Computed values

At the HISS+SOC level, BaRhPtIn2 (P4/nmm) shows a density of states within about 0.2 eV of the Fermi level of 0.367 states/eV per atom. At the PBEsol level, the (100) surface of CaZn2GaSi (I-4m2) (4.0 Å film) (remark: doubtful) shows a density of states within about 0.2 eV of the Fermi level of 0.423 states/eV per atom.